RbBrF (R-3m, rhombohedral)
functional: r²SCAN+rVV10
volume of the unit cell (hexagonal axes): 560.5 Å³
number of atoms in the cell: 18

LaEu2Al6Ge6 (lanthanum europium aluminum germanide) (P-31m, trigonal)
functional: PET-OMat-S (machine-learned potential)
volume of the conventional unit cell: 337.9 Å³
number of formula units Z: 1